compound  space group  functional  average nearest-neighbor distance at the 6-coordinate Mo site [Å]
Mo3S4Se2  Cm  r2SCAN+rVV10  2.474